Simulation summary

* Ba2OHI, slab model of the (100) surface, about 12 Å thick (on the ordered crystal's own axes), with Pb for the outermost Ba: WC EA 2.1 eV